Task: estimate the PBEsol result for Ta$_6$AlSnC$_4$ (tantalum aluminum tin carbide) [P$\bar{6}$m2].
Answer: cell volume V 161.4 Å³ and number of formula units Z 1

Task: estimate the r2SCAN result for LuRu2Al [Fm-3m].
Answer: cell volume V (Z = 4) 250.6 Å³ and volume per atom 15.66 Å³

Q: What does SevenNet-0 (machine-learned potential) give for the Pt-Pb compound PtPb$_4$ [Ccce]?
A: The cell volume V is 584.8 Å³ and the number of formula units Z is 4.

Task: estimate the r2SCANh result for ErVO$_4$ (erbium vanadium oxide) [I4$_1$/amd].
Answer: cell volume V 308.4 Å³ and number of atoms in the cell 24

Q: What does r2SCAN give for WCuSi (tungsten copper silicide) [Ibam]?
A: The cell volume V (96 atoms) is 1275 Å³.

Q: What does LAK give for Cd$_2$SeO [P$\bar{4}$m2]?
A: The cell volume V is 91.50 Å³ and the number of atoms in the cell is 4.

Task: estimate the r2SCAN result for the Sc-Zr compound ScZr$_2$ [Cmcm].
Answer: cell volume V (12 atoms) 284.3 Å³ and volume per atom 23.69 Å³

Task: estimate the PET-MAD-S 1.6+D3(BJ) (machine-learned potential) result for CuBiCl4 [C2/m].
Answer: cell volume V (12 atoms) 298.7 Å³

Q: What does r2SCAN give for the Rh-Cu-Ag compound RhCuAg$_4$ [Pmmm]?
A: The cell volume V (Z = 1) is 94.49 Å³.

Q: What does r2SCAN+rVV10 give for C18H16BrFO2 [P1]?
A: The cell volume V is 770.6 Å³ and the number of atoms in the cell is 76.

Task: estimate the PBE result for NdBO$_3$ [Pnma].
Answer: cell volume V (20 atoms) 240.6 Å³

Task: estimate the PBEsol result for Pb2CdSnTe4 [R3m].
Answer: cell volume V (hexagonal axes) 747.3 Å³, number of atoms in the cell 24 and volume per atom 31.14 Å³